DFT results

Na₆Ni₃Si₃₄ (R3̄m, No. 166)
functional: HSE06
unit cell volume (hexagonal axes): 2377 Å³
number of formula units Z: 3

Ca₆IrCu₅As₆ (P6̄2m, No. 189)
functional: HSE06
unit cell volume: 367.7 Å³
number of formula units Z: 1
volume per atom: 20.43 Å³

SnSi₇C₂Ge₆ (Imm2, No. 44)
functional: HSE06
unit cell volume: 607.4 Å³
number of formula units Z: 2

Cu₂CdSnSe₂Te₂ (Fmm2, No. 42)
functional: r²SCAN
unit cell volume: 875.7 Å³
number of atoms in the cell: 32
volume per atom: 27.37 Å³